DFT results

| formula | space group | theory | result |
|---|---|---|---|
| Pb7SnTe8 | Fm-3m | AM05 | conventional cell volume (Z = 4) 2142 Å³ |
| FrCsPtH2 | I4mm | DFT-HSE06 | unit cell volume (Z = 2) 277.6 Å³ |
| YCoGa3Ge | I4mm | DFT-r2SCAN | unit cell volume (Z = 4) 413.5 Å³ |
| gamma-Ge3N4 | - | DFT (LDA) | unit cell volume 544.3 Å³; number of formula units Z 8 |
| SiSe2 | Ibam | HSE06+D3 | unit cell volume 315.1 Å³; number of atoms in the cell 12 |
| Rh2Pt4In7Sn | Pm | DFT-HSE06 | cell volume 290.5 Å³; number of atoms in the cell 14 |
| HfCrAs | P-62m | DFT-r2SCAN | conventional cell volume 146.8 Å³; number of formula units Z 3; volume per atom 16.31 Å³ |
| bcc Ag | - | DFT (LDA) | cell volume V 32.52 Å³; number of atoms in the cell 2 |